Calculated properties

Calculations on Ca3MoO6 (P21/c) with the study of doping limits (r²SCAN, against HSE06's band edges) yield a p-type doping limit above the valence-band top of 1.93 eV and a n-type doping limit below the conduction-band bottom of -0.25 eV.

Calculations on Cu2CdSiTe2Se2 (C2) with the study of doping limits (r²SCAN+rVV10, against HSE06's band edges) yield a p-type doping limit above the valence-band top of -0.09 eV and a n-type doping limit below the conduction-band bottom of 0.78 eV.

Calculations on In3Se3S (P-3m1) with the study of doping limits (r²SCAN+rVV10, against HSE06's band edges) yield a p-type doping limit above the valence-band top of 0.49 eV.

Calculations on SrB2Se4 (Cccm) with the study of doping limits (r²SCAN, against HSE06's band edges) yield a p-type doping limit above the valence-band top of -0.09 eV, a n-type doping limit below the conduction-band bottom of 0.92 eV and a higher doping limit of 0.92 eV.